First-principles data

## YCoNi (space group Imma)
r2SCAN, at 300 K with vibrations results
r2SCAN volume at 300 K including vibrational effects: 15.53 Å³ per atom

## Pm-3m BaZrO3(110) on P63/mmc SrIn2P2(10-10)
r2SCAN+rVV10 results
work per unit area to separate the interface into two free surfaces: 0.80 J/m^2
shortest nearest-neighbor distance across the interface: 2.17 Å
interfacial dipole energy: 0.12 eV